* UPt4Cd (F-43m): DFT-PBEsol (remark: not the ground state) c12 155.0 GPa, c44 111.6 GPa, VRH Poisson's ratio 0.303, longitudinal acoustic velocity (polycrystalline average) 4.240 km/s, speed of sound (shear waves, polycrystal) 2.256 km/s, Debye characteristic temperature from elastic data 288.5 K